DFT results

When CH$_{4}$O$_{2}$N$_{2}$ in P2$_{1}$2$_{1}$2$_{1}$ is calculated with r2SCAN+rVV10 shifted to the HSE06 gap, the onset of direct absorption at 1 per μm is 7.25 eV, the calculated onset above band gap is 0.01 eV, the onset of direct absorption at 10 per μm is 7.41 eV, the direct absorption at 589 nm is 0.00 per μm and the efficiency of an ideal solar cell 0.5 μm thick by direct absorption is 0.0 %. We ran r2SCAN shifted to the HSE06 gap on Li$_{2}$Ag$_{2}$MgCl$_{6}$ in C2/m and found that its onset of direct absorption at 1 per μm is 5.27 eV, its calculated onset above band gap is 0.78 eV, its onset of direct absorption at 10 per μm is 6.15 eV, its direct absorption at 589 nm is 0.00 per μm and its efficiency of an ideal solar cell 0.5 μm thick by direct absorption is 0.0 %. When RbCdAuS$_{2}$ in P2/c is calculated with r2SCAN+rVV10 shifted to the HSE06 gap, the onset of direct absorption at 1 per μm is 3.65 eV, the calculated onset above band gap is 0.68 eV, the onset of direct absorption at 10 per μm is 3.98 eV, the direct absorption at 589 nm is 0.00 per μm and the efficiency of an ideal solar cell 0.5 μm thick by direct absorption is 0.7 %. When Na$_{3}$ReO$_{4}$(OH)$_{2}$ in P2$_{1}$/m is calculated with r2SCAN shifted to the HSE06 gap, the onset of direct absorption at 1 per μm is 4.34 eV, the calculated onset above band gap is 0.04 eV, the onset of direct absorption at 10 per μm is 4.48 eV, the direct absorption at 589 nm is 0.00 per μm and the efficiency of an ideal solar cell 0.5 μm thick by direct absorption is 0.0 %. We ran r2SCAN shifted to the HSE06 gap+SOC on CdH$_{3}$SI$_{3}$ in Pm and found that its onset of direct absorption at 1 per μm is 2.96 eV, its calculated onset above band gap is 0.13 eV, its onset of direct absorption at 10 per μm is 4.21 eV, its direct absorption at 589 nm is 0.00 per μm and its efficiency of an ideal solar cell 0.5 μm thick by direct absorption is 5.1 %. When C$_{13}$H$_{18}$N$_{2}$O$_{4}$ in Cc is calculated with r2SCAN+rVV10 shifted to the HSE06 gap, the onset of direct absorption at 1 per μm is 4.11 eV, the calculated onset above band gap is 0.02 eV, the onset of direct absorption at 10 per μm is 4.12 eV, the direct absorption at 589 nm is 0.00 per μm and the efficiency of an ideal solar cell 0.5 μm thick by direct absorption is 0.0 %. When NH$_{4}$GdP$_{4}$O$_{12}$ in C2/c is calculated with r2SCAN shifted to the HSE06 gap, the onset of direct absorption at 1 per μm is 7.59 eV, the calculated onset above band gap is 0.06 eV, the onset of direct absorption at 10 per μm is 9.83 eV, the direct absorption at 589 nm is 0.00 per μm and the efficiency of an ideal solar cell 0.5 μm thick by direct absorption is 0.0 %. We ran r2SCAN shifted to the HSE06 gap on NaTlF$_{4}$ in P3$_{1}$21 and found that its onset of direct absorption at 1 per μm is 4.73 eV, its calculated onset above band gap is 0.49 eV, its onset of direct absorption at 10 per μm is 5.13 eV, its direct absorption at 589 nm is 0.00 per μm and its efficiency of an ideal solar cell 0.5 μm thick by direct absorption is 0.0 %. We ran r2SCAN+rVV10 shifted to the HSE06 gap on C2H2AgN7O4 in P212121 and found that its onset of direct absorption at 1 per μm is 4.07 eV, its calculated onset above band gap is 0.00 eV, its onset of direct absorption at 10 per μm is 4.33 eV, its direct absorption at 589 nm is 0.00 per μm and its efficiency of an ideal solar cell 0.5 μm thick by direct absorption is 0.0 %. We ran r2SCAN shifted to the HSE06 gap on K$_{3}$Y(AsO$_{4}$)$_{2}$ in P$\bar{3}$m1 and found that its onset of direct absorption at 1 per μm is 6.33 eV, its calculated onset above band gap is 0.46 eV, its onset of direct absorption at 10 per μm is 7.03 eV, its direct absorption at 589 nm is 0.00 per μm and its efficiency of an ideal solar cell 0.5 μm thick by direct absorption is 0.0 %. We ran r2SCAN shifted to the HSE06 gap on BaMgO$_{2}$ in P4/nmm and found that its onset of direct absorption at 1 per μm is 4.72 eV, its calculated onset above band gap is 0.53 eV, its onset of direct absorption at 10 per μm is 6.02 eV, its direct absorption at 589 nm is 0.00 per μm and its efficiency of an ideal solar cell 0.5 μm thick by direct absorption is 0.0 %. We ran r2SCAN shifted to the HSE06 gap on MgGa$_{2}$SiN$_{4}$ in I$\bar{4}$2m and found that its onset of direct absorption at 1 per μm is 4.41 eV, its calculated onset above band gap is 0.22 eV, its onset of direct absorption at 10 per μm is 5.17 eV, its direct absorption at 589 nm is 0.00 per μm and its efficiency of an ideal solar cell 0.5 μm thick by direct absorption is 0.0 %. When C$_{5}$H$_{5}$ClCuN$_{2}$O$_{3}$ in C2/c is calculated with r2SCAN+rVV10 shifted to the HSE06 gap, the onset of direct absorption at 1 per μm is 3.42 eV, the calculated onset above band gap is 0.01 eV, the onset of direct absorption at 10 per μm is 4.67 eV, the direct absorption at 589 nm is 0.00 per μm and the efficiency of an ideal solar cell 0.5 μm thick by direct absorption is 1.1 %. When ordered Hg$_{0.2}$Cd$_{0.8}$F$_{2}$ in R$\bar{3}$m is calculated with r2SCAN shifted to the HSE06 gap+SOC, the onset of direct absorption at 1 per μm is 4.85 eV, the calculated onset above band gap is 1.11 eV, the onset of direct absorption at 10 per μm is 5.66 eV, the direct absorption at 589 nm is 0.00 per μm and the efficiency of an ideal solar cell 0.5 μm thick by direct absorption is 0.0 %. When LiAlAs$_{2}$O$_{7}$ in C2 is calculated with r2SCAN shifted to the HSE06 gap, the onset of direct absorption at 1 per μm is 5.85 eV, the calculated onset above band gap is 0.27 eV, the onset of direct absorption at 10 per μm is 6.64 eV, the direct absorption at 589 nm is 0.00 per μm and the efficiency of an ideal solar cell 0.5 μm thick by direct absorption is 0.0 %. When Cs$_{3}$Tl(SO$_{4}$)$_{2}$ in P$\bar{3}$m1 is calculated with r2SCAN shifted to the HSE06 gap, the onset of direct absorption at 1 per μm is 6.38 eV, the calculated onset above band gap is 0.63 eV, the onset of direct absorption at 10 per μm is 6.49 eV, the direct absorption at 589 nm is 0.00 per μm and the efficiency of an ideal solar cell 0.5 μm thick by direct absorption is 0.0 %. We ran r2SCAN+U shifted to the HSE06 gap on MnFeSiO$_{4}$ in Pnma and found that its onset of direct absorption at 1 per μm is 3.85 eV, its calculated onset above band gap is 0.56 eV, its onset of direct absorption at 10 per μm is 5.95 eV, its direct absorption at 589 nm is 0.00 per μm and its efficiency of an ideal solar cell 0.5 μm thick by direct absorption is 0.3 %. We ran r2SCAN+rVV10 shifted to the HSE06 gap on C14H16 in P-1 and found that its onset of direct absorption at 1 per μm is 5.44 eV, its calculated onset above band gap is 0.05 eV, its onset of direct absorption at 10 per μm is 5.54 eV, its direct absorption at 589 nm is 0.00 per μm and its efficiency of an ideal solar cell 0.5 μm thick by direct absorption is 0.0 %. When InSnF$_{3}$ in Cmc2$_{1}$ is calculated with r2SCAN+rVV10 shifted to the HSE06 gap, the onset of direct absorption at 1 per μm is 3.09 eV, the calculated onset above band gap is 0.01 eV, the onset of direct absorption at 10 per μm is 3.10 eV, the direct absorption at 589 nm is 0.00 per μm and the efficiency of an ideal solar cell 0.5 μm thick by direct absorption is 3.6 %. We ran r2SCAN+U+rVV10 shifted to the HSE06 gap on NiS$_{2}$O$_{6}$ in R3 and found that its onset of direct absorption at 1 per μm is 5.10 eV, its calculated onset above band gap is 0.24 eV, its onset of direct absorption at 10 per μm is 6.29 eV, its direct absorption at 589 nm is 0.00 per μm and its efficiency of an ideal solar cell 0.5 μm thick by direct absorption is 0.0 %. When C$_{6}$H$_{16}$Cl$_{2}$N$_{2}$O$_{3}$ in P2$_{1}$ is calculated with r2SCAN+rVV10 shifted to the HSE06 gap, the onset of direct absorption at 1 per μm is 6.50 eV, the calculated onset above band gap is 0.08 eV, the onset of direct absorption at 10 per μm is 7.96 eV, the direct absorption at 589 nm is 0.00 per μm and the efficiency of an ideal solar cell 0.5 μm thick by direct absorption is 0.0 %. We ran r2SCAN+rVV10 shifted to the HSE06 gap on orthorhombic AgN2Br in Amm2 and found that its onset of direct absorption at 1 per μm is 3.32 eV, its calculated onset above band gap is 0.01 eV, its onset of direct absorption at 10 per μm is 3.55 eV, its direct absorption at 589 nm is 0.00 per μm and its efficiency of an ideal solar cell 0.5 μm thick by direct absorption is 2.1 %. When hydroxylborite (Mg$_{3}$(BO$_{3}$)(OH)$_{3}$) is calculated with r2SCAN shifted to the HSE06 gap, the onset of direct absorption at 1 per μm is 5.66 eV, the calculated onset above band gap is 0.35 eV, the onset of direct absorption at 10 per μm is 5.93 eV, the direct absorption at 589 nm is 0.00 per μm and the efficiency of an ideal solar cell 0.5 μm thick by direct absorption is 0.0 %. When MgPtF$_{6}$ in C2/m is calculated with r2SCAN+rVV10 shifted to the HSE06 gap, the onset of direct absorption at 1 per μm is 4.88 eV, the calculated onset above band gap is 0.27 eV, the onset of direct absorption at 10 per μm is 7.03 eV, the direct absorption at 589 nm is 0.00 per μm and the efficiency of an ideal solar cell 0.5 μm thick by direct absorption is 0.0 %.